Simulation summary

Crystal; Symmetry; Method; Mean intraband plasma frequency [eV]
Ta2MoOs; Fm-3m; r2SCAN, from the Fermi surface; 4.27